Simulation summary

formula & symmetry & system & observed & functional & remark & result \\
\hline
HgF2 & Fm-3m & - & a = 5.54 Å (fluorite type) & optB88-vdW & - & a 5.602 Å \\
orthorhombic K2Fe(SO4)F3 (010) & No. 60 & terminated by 2 O, with S, 2 O, 2 K, F and 2 F beneath, from the bulk band edges & - & HSE06 hybrid DFT & - & surface electron affinity 4.76 eV \\
LaY3S6 & P21/m & - & - & HSE06 hybrid DFT & - & calculated VBM–CBM gap 1.88 eV \\
monoclinic C6H10Se6 & No. 5 & under an applied pressure of 6 GPa & - & r²SCAN+D3(BJ) & - & CBM effective mass 1.11 m₀ \\
BiSb3Te6 & P21/m & Sb vacancy, site 2e at 0.58 0.25 0.64, in the growth that favours it most & - & r²SCAN+rVV10 with HSE06 band edges & further charges may be stable & defect formation energy at mid-gap 0.10 eV \\
orthorhombic Cu2GeS3 & No. 43 & - & - & r2SCAN meta-GGA & - & zz component of the Ge electric-field-gradient tensor in its principal axis system -8.08 ×10²¹ V/m²; (V_xx − V_yy)/V_zz at the Ge site 0.64; magnitude of the Ge quadrupole coupling constant 38.3 MHz; highest NQR transition frequency for Ge 6.16 MHz \\
51R-SiC & No. 160 & mobile electrons & - & r²SCAN + SOC & - & S at carrier concentration 1e+18 cm⁻³ and T = 600 K -524 uV/K; S at carrier concentration 1e+19 cm⁻³ and T = 600 K -326 uV/K; S at carrier concentration 1e+20 cm⁻³ and T = 600 K -136 uV/K; S at carrier concentration 1e+21 cm⁻³ and T = 600 K -76 uV/K \\
trigonal AcCuSbH & No. 156 & - & - & r²SCAN shifted to the HSE06 gap & - & calculated offset of the absorption onset above the band gap 0.89 eV; photon energy hν at the 10 per micron onset of direct absorption 2.01 eV; linear absorption coefficient (direct transitions, 589 nm) 29 per μm; ideal solar cell efficiency for a 0.5 μm thick absorber with direct absorption only 10.4 % \\
Hf2PdSi2 & P4/mbm & - & - & r2SCAN meta-GGA & - & calculated VBM–CBM gap 0.00 eV \\
cubic Co3Ir & No. 221 & - & - & r2SCAN meta-GGA & - & shear modulus 107 GPa; Young's modulus 278 GPa \\
monoclinic Sr5SeS4 & No. 12 & interstitial Se, defect formation energy minimized over growth conditions & - & r²SCAN+rVV10 with HSE06 band edges & further charges may be stable & E_f(q = +2, E_F = E_VBM) 1.09 eV; E_f(q = -1, E_F = E_VBM) 5.47 eV \\
monoclinic C10H14Cl4N4Zn & No. 15 & - & - & r²SCAN+rVV10 & - & Zn 3d electron count per atom (filled states) 10; centre of gravity of the occupied Zn 3d states with respect to the top of the valence band -5.33 eV; C 2p electron count per atom (filled states) 2.8; centre of gravity of the occupied C 2p states with respect to the top of the valence band -5.32 eV; N 2p electron count per atom (filled states) 3.9; centre of gravity of the occupied N 2p states with respect to the top of the valence band -6.33 eV \\